When KNaLiPS4 (I-4, tetragonal) is calculated with r²SCAN, the effective mass of conduction electrons within the a–b plane is 1.0 m0 and the effective mass of electrons along the crystallographic c axis is 0.63 m0.

In the lab, the interface of Ge with InP shows a valence band offset of 0.64 eV (Ge's edge is the higher, Ge overlayer on f substrate, photoemission) and a conduction band offset of 0.04 eV (in size, (110) face, amorphous Ge overlayer, photoemission). When the F-43m InP (110)/Fd-3m Ge (110) heterojunction, lattice match 3 is calculated with HSE06 (remark: this method missed its lab check), the valence band offset ΔEv (positive if lower in Ge) is -0.92 eV and the conduction band offset ΔEc (positive if lower in Ge) is -0.24 eV.

When CsPa(PO4)2 (P-3, trigonal) is calculated with HSE06, the computed bandgap is 4.52 eV.

When LaPdP (P6_3/mmc, hexagonal) is calculated with PET-OMat-S (machine-learned potential) (remark: without LO-TO splitting), the highest-frequency Γ mode without LO–TO splitting is 261 1/cm.

We ran r2SCAN+rVV10 on P-1 Ca2V2O7 (001) with a Pnma CoB (110) overlayer (remark: this method failed a lab check: work of separation) and found that its work of separation per unit area is 1.60 J/m^2.

When TaCo2Rh (P4/mmm) is calculated with r²SCAN, the real permittivity ε′ at 633 nm is 24 and the ε2 at 633 nm is 44.

We ran PBEsol on CaIrZn (Imma, orthorhombic) and found that its bulk modulus B is 114 GPa.

We ran r2SCAN+rVV10 on Ba2SrPd (Immm, orthorhombic) and found that its ratio of absorption cross-section to particle volume for a small sphere suspended in water at wavelengths of 400 to 700 nm is 45 μm²/μm³ and its ratio of absorption cross-section to particle volume for a small sphere suspended in water at wavelengths of 700 to 1350 nm is 8.5 μm²/μm³.

We ran r2SCAN+rVV10 on Ba2Pd2GaAl (Ibam) and found that its bare conduction-electron plasma energy Ep is 4.12 eV, its minimum Drude plasma frequency over polarization directions is 1.74 eV, its energy of the lowest-lying plasmon is 8.25 eV, its −Re(ε)/Im(ε) at a wavelength of 633 nm is 0.47, its solar absorptivity of the opaque material is 35 % and its visible light transmittance of a 10 nm film is 32 %.

We ran r2SCAN+U on K2CuP2O7 (P-42_1m, tetragonal) and found that its net magnetic moment μ is 0.00 μB per atom.

We ran r²SCAN on WMoSn (I4/mmm, tetragonal) and found that its bare conduction-electron plasma energy Ep is 3.12 eV, its minimum Drude plasma frequency over polarization directions is 1.09 eV, its energy of the lowest-lying plasmon is 16.63 eV, its solar absorptivity of the opaque material is 45 %, its visible light transmittance of a 10 nm film is 11 % and its width of the energy range where the principal components of Re ε differ in sign is 0.21 eV.

When Na2Ti3O7 (P2_1/m, monoclinic) is calculated with r²SCAN, the elastic tensor component C11 is 128 GPa, the elastic tensor component C12 is 77.0 GPa, the elastic tensor component C13 is 67.1 GPa, the elastic tensor component C22 is 240 GPa, the elastic tensor component C23 is 76.0 GPa and the elastic tensor component C33 is 170 GPa.